monoclinic GaV₂O₆ (gallium vanadium oxide) in Cm, no. 8, (010) face, GaV₂O₆ termination above GaV₂O₆, from the bulk band edges; r2SCAN+U; VBM depth below vacuum: 5.49 eV
triclinic InGa₇TeSe₇ in P1, no. 1; HSE06+D3(BJ); calculated largest energy gap near the Fermi level: 1.439 eV; calculated HOMO-LUMO gap: 1.439 eV
monoclinic K₂NpSnBr₈ (potassium neptunium tin bromide) in P2/m, no. 10, Mössbauer signal from 119Sn nuclei; r2SCAN; isomer shift at Sn nuclei (CaSnO₃ or SnO₂ standard): 4.14 mm/s; Sn quadrupole splitting: 1.37 mm/s; Sn-site Vzz: -16.4 ×10²¹ V/m²; tin electric field gradient (EFG) asymmetry parameter: 0.17
rhombohedral HfTa₂SiC₄ in R3m, no. 160; vdW-DF-cx (remark: doubtful: the average over energy may be far from the value at the Fermi level itself, and can even change the other way); near-Fermi-level density of states (DOS, window half-width ≈ 0.2 eV): 0.182 states/eV per atom
Zr5CrN6 in C2/m; PBEsol+DMFT (remark: not the ground state); calculated band gap: 0.00 eV
trigonal GaB₂As₃ in P3m1, no. 156, on the lattice of GaB2P3; HSE06 (remark: doubtful); calculated min. direct gap: 1.566 eV
monoclinic CoGe₂I₆ in C2/m, no. 12; r2SCAN+rVV10; ρ: 5.223 g/cc; average distance from each atom to its closest neighbor: 2.879 angstrom; a: 15.48 angstrom; lattice parameter b: 4.146 angstrom; lattice parameter c: 9.965 angstrom; lattice angle β of the conventional cell: 106.3 °
rhombohedral PtHgF₆ (platinum mercury fluoride) in R3̄, no. 148, on the lattice of NiHgF6; WC; calculated band gap: 2.09 eV
orthorhombic Mn₂O(PO₄) in Pnma, no. 62; r2SCAN+U; Nv at room temperature: 1.2e+20 cm^-3; valence-band separation Ev1 − Ev2 within the VBM spin channel: 0.00 eV; depth of the opposite-spin valence-band top below the VBM: 1.67 eV
orthorhombic intermetallic La₃Y₁₃ in Amm2, no. 38; r2SCAN; mean atomic volume: 34.6 Å³ per atom
monoclinic intermetallic Ni₄Cu₂Al in P2₁/m, no. 11; r2SCAN; Ni–Ni nearest-neighbor distance: 2.42 angstrom; nearest-neighbour Ni–Cu distance: 2.44 angstrom; nearest-neighbour Ni–Al distance: 2.46 angstrom; Cu–Cu nearest-neighbor distance: 2.47 angstrom
wurtzite-stannite Cu₂CdSiSe₄, In dopant on a Cd site (In_{Cd}), in the growth that favours it most; r2SCAN with HSE06 band edges; energy of defect formation with the Fermi level at the gap centre: 0.52 eV
tetragonal intermetallic HfZrTiNb in P4mm, no. 99; r2SCAN; Hf-site Vzz: -3.10 ×10²¹ V/m²; hafnium electric field gradient (EFG) asymmetry parameter: 0.00; Hf NQCC (absolute value): 253 MHz; highest zero-field quadrupole resonance frequency of the Hf nuclei: 54.2 MHz; Zr-site Vzz: -5.16 ×10²¹ V/m²; zirconium electric field gradient (EFG) asymmetry parameter: 0.00
rhombohedral Cu₃ScS₃ (copper scandium sulfide) in R3̄, no. 148; r2SCAN; one-dimensional r.m.s. amplitude of vibration of copper atoms at 0 K: 0.053 angstrom; one-dimensional r.m.s. amplitude of vibration of scandium atoms at 0 K: 0.049 angstrom; one-dimensional r.m.s. amplitude of vibration of sulfur atoms at 0 K: 0.049 angstrom
LuFe in Cmcm, double counting: fixed, bands: r2scan, kelvin: 600; r2SCAN+DMFT at 600 K with a fixed double counting; minimum of the magnetic-ion character at the VBM and at the CBM (DMFT, 0 if gapless or if the gap is set by a wide band): 0.00 %
PbSn5Te6 in C2/m, I substituting for Te (site 1 of 2), 1 in 18; r2SCAN (remark: doubtful: the cells may differ in a second way, such as a distortion that only some of them made, so their differences needn't come from the stated change); calculated largest energy gap near the Fermi level: 0.494 eV